Within PBEsol+DMFT, Ta₂NbHfN₄ (space group Pmm2) is found to have a linear specific heat coefficient γ of 8.832 mJ/(mol K²).